Formula; Symmetry; Case; Theory; Remark; Result
NiBi4; P4/nbm; -; PBEsol+DMFT; -; Sommerfeld parameter γ 9.045 mJ/(mol K²)
Ti5Fe4Al; P4/mmm; -; r2SCAN; -; "energy above the convex hull 19 meV atom⁻¹; cohesive energy 4.82 eV per atom; DOS(EF) 0.58 per eV per atom; unrenormalised electronic heat capacity coefficient 13.6 mJ/(mol K²); mass density 5.81 g/cc"
BaSrPtO3; C2/m; -; r2SCAN; -; "constant-volume heat capacity at 50 K 37.2 J/(mol K); constant-volume heat capacity at 100 K 76.8 J/(mol K); constant-volume heat capacity at 200 K 114.6 J/(mol K); constant-volume heat capacity at 298 K 129.6 J/(mol K); constant-volume heat capacity at 600 K 144.0 J/(mol K); constant-volume heat capacity at 1000 K 147.6 J/(mol K)"
AcGaN; R-3m; -; r2SCAN, harmonic, at constant volume; -; r²SCAN-calculated harmonic lattice heat capacity Cv at 298 K 66.9 J/(mol K)
BaPd(SeO3)2; C2/c; -; r2SCAN; -; "constant-volume heat capacity at 50 K 57 J/(mol K); constant-volume heat capacity at 100 K 106 J/(mol K); constant-volume heat capacity at 200 K 162 J/(mol K); constant-volume heat capacity at 298 K 194 J/(mol K); constant-volume heat capacity at 600 K 231 J/(mol K); constant-volume heat capacity at 1000 K 242 J/(mol K)"
Cu6Sn5 alloyed with Sb at 2 of 10 Sn positions; -; -; r2SCAN; -; "excess volume relative to the pure elements -6.83 %; formation enthalpy -0.0205 eV/atom; energy above competing phases 0.018 eV/atom"
antiperovskite Sc3PbB; -; -; r2SCAN, quasi-harmonic to first order, at constant pressure, with the electrons' part, if any; -; r2SCAN-calculated heat capacity Cp at room temperature 111.0 J/(mol K)
CuPb2P3; Imm2; -; r2SCAN; -; "lowest optical-branch frequency at the BZ center (negative for an imaginary mode) 50.71 cm⁻¹; mean linear expansion coefficient α at room temperature 7.425 ppm/K; heat-capacity-weighted average of the mode Grüneisen parameters at room temperature 0.883; isobaric heat capacity at room temperature 139.62 J/(mol K); entropy (298.15 K) 212.70 J/(mol K)"
ZrV3C2N2; P-6m2; -; PBEsol+DMFT; -; Sommerfeld parameter γ 32.048 mJ/(mol K²)
LaScNi2Ge2; P-3m1; -; r2SCAN; -; "energy above the convex hull 0.0 meV atom⁻¹; cohesive energy 5.01 eV per atom; DOS(EF) 0.40 per eV per atom; unrenormalised electronic heat capacity coefficient 5.64 mJ/(mol K²); mass density 6.82 g/cc"
La2MgPt2; P4/mbm; -; r2SCAN; -; "energy above the convex hull 31 meV atom⁻¹; cohesive energy 5.24 eV per atom; DOS(EF) 0.68 per eV per atom; unrenormalised electronic heat capacity coefficient 7.95 mJ/(mol K²); mass density 9.27 g/cc; heat of formation with spin-orbit effects included -1.020 eV per atom"
Li4Cu2AsP; Pmn21; -; r2SCAN, harmonic; -; "r2SCAN ratio of the top to the bottom of the first phonon gap (1 if gapless) 1.15; zero-point energy (ZPE) calculated with r2SCAN 42.7 meV atom⁻¹; vibrational entropy S_vib at 298 K (r2SCAN) 228.0 J/(mol K)"
Y2IrAgGa4; Amm2; -; r2SCAN; -; "energy above the convex hull 42 meV atom⁻¹; cohesive energy 4.37 eV per atom; DOS(EF) 0.38 per eV per atom; unrenormalised electronic heat capacity coefficient 7.20 mJ/(mol K²); mass density 8.46 g/cc; heat of formation with spin-orbit effects included -0.673 eV per atom"
Ti5Pt3; P4/mmm; -; PBEsol+DMFT; -; Sommerfeld parameter γ 21.440 mJ/(mol K²)
CoNbO4; C2/m; -; r2SCAN+U; -; "vibrational entropy at 50 K 3.0 J/(mol K); vibrational entropy at 100 K 15.6 J/(mol K); vibrational entropy at 200 K 53.4 J/(mol K); vibrational entropy at 298 K 90.0 J/(mol K); vibrational entropy at 600 K 175.2 J/(mol K); vibrational entropy at 1000 K 247.2 J/(mol K)"
Mn3Fe2Co2; R-3m; -; PBEsol+DMFT; -; Sommerfeld parameter γ 45.941 mJ/(mol K²)
MnAlB; P2/m; -; PBEsol+DMFT; -; Sommerfeld parameter γ 6.315 mJ/(mol K²)
Ba6As3O2; I4/mmm; -; r2SCAN+rVV10; -; "energy above the convex hull 59 meV atom⁻¹; cohesive energy 4.42 eV per atom; DOS(EF) 0.60 per eV per atom; unrenormalised electronic heat capacity coefficient 15.5 mJ/(mol K²); mass density 5.10 g/cc"
amorphous Ta58Bi19Ti16Ba7 oxide; -; -; r2SCAN+rVV10; a learned potential made the glass; "S_vib(300 K) 2.62 k_B per atom; phonon zero-point energy 67.4 meV atom⁻¹"
Sr2Mo2CP2; C2/m; -1% biaxial strain in the (100) plane; PBEsol+DMFT; -; Sommerfeld parameter γ 15.617 mJ/(mol K²)
La4Ni3Al16; P4/mmm; -; r2SCAN; -; "energy above the convex hull 114 meV atom⁻¹; cohesive energy 4.22 eV per atom; DOS(EF) 0.26 per eV per atom; unrenormalised electronic heat capacity coefficient 14.3 mJ/(mol K²); mass density 4.42 g/cc"
PtNi3Si2; P-6m2; -; PBEsol+DMFT; -; Sommerfeld parameter γ 9.444 mJ/(mol K²)
PdSn2; Fm-3m; -; PBEsol; -; "lowest optical-branch frequency at the BZ center (negative for an imaginary mode) 130.9 cm⁻¹; mean linear expansion coefficient α at room temperature 13.14 ppm/K; heat-capacity-weighted average of the mode Grüneisen parameters at room temperature 2.021; isobaric heat capacity at room temperature 75.42 J/(mol K); entropy (298.15 K) 127.59 J/(mol K)"
Nb2RuTe4; C2/m; -; r2SCAN; -; "energy above the convex hull 95 meV atom⁻¹; cohesive energy 4.43 eV per atom; DOS(EF) 0.38 per eV per atom; unrenormalised electronic heat capacity coefficient 6.30 mJ/(mol K²); mass density 8.18 g/cc; heat of formation with spin-orbit effects included -0.389 eV per atom"
AgAu3ZnGa; P21/m; -; r2SCAN; -; "energy above the convex hull 78 meV atom⁻¹; cohesive energy 3.01 eV per atom; DOS(EF) 0.26 per eV per atom; unrenormalised electronic heat capacity coefficient 3.72 mJ/(mol K²); mass density 13.73 g/cc; heat of formation with spin-orbit effects included -0.106 eV per atom"
a-Si-B-Ba-O-N (cation ratio Si:B:Ba = 51:29:20, N/(N+O) = 0.21); -; -; r2SCAN+rVV10; a learned potential made the glass; "S_vib(300 K) 1.97 k_B per atom; phonon zero-point energy 103 meV atom⁻¹"
SrNiPt; P63/mmc; -; r2SCAN; -; "energy above the convex hull 96 meV atom⁻¹; cohesive energy 4.55 eV per atom; DOS(EF) 0.32 per eV per atom; unrenormalised electronic heat capacity coefficient 2.22 mJ/(mol K²); mass density 8.74 g/cc; heat of formation with spin-orbit effects included -0.482 eV per atom"
CaNiF6; R-3; -; self-consistent phonons (a learned potential corrected by r2SCAN, on DFT's structure as the potential relaxed it when warm); -; "SCPH stabilisation temperature with a machine-learned force field corrected to the r2SCAN level 0.0 K; lattice anharmonicity σ at room temperature (SCPH with an r²SCAN-corrected force field, zero-point effects omitted) 0.25; static frequency of the softest cell-doubling mode at room temperature (SCPH, r2SCAN-corrected potential) 42 cm⁻¹; static SCPH frequency of the lowest zone-center optical mode at room temperature using an r2SCAN-corrected MLIP 110 cm⁻¹; lowest static mode wavenumber in the superlattice at room temperature from SCPH using an r2SCAN-corrected machine-learned force field 31 cm⁻¹; lattice vibrational entropy at room temperature (SCPH, ML force field corrected to r2SCAN) 182.4 J/(mol K)"
Ba3Si2P4; C2/c; -; r2SCAN+rVV10; -; "constant-volume heat capacity at 50 K 67.5 J/(mol K); constant-volume heat capacity at 100 K 126.0 J/(mol K); constant-volume heat capacity at 200 K 181.8 J/(mol K); constant-volume heat capacity at 298 K 202.5 J/(mol K); constant-volume heat capacity at 600 K 218.7 J/(mol K); constant-volume heat capacity at 1000 K 222.3 J/(mol K)"
SrNiGe; P213; -; r2SCAN; -; "energy above the convex hull 0.0 meV atom⁻¹; cohesive energy 4.00 eV per atom; DOS(EF) 0.22 per eV per atom; unrenormalised electronic heat capacity coefficient 1.53 mJ/(mol K²); mass density 5.58 g/cc"
a-TaGaTiNbOx (Ta:Ga:Ti:Nb = 58:19:16:7); -; -; r2SCAN+rVV10; a learned potential made the glass; "S_vib(300 K) 2.37 k_B per atom; phonon zero-point energy 72.4 meV atom⁻¹"
PdCu5Ge2; Pbam; -; r2SCAN; -; "energy above the convex hull 61 meV atom⁻¹; cohesive energy 3.96 eV per atom; DOS(EF) 0.33 per eV per atom; unrenormalised electronic heat capacity coefficient 6.16 mJ/(mol K²); mass density 9.22 g/cc"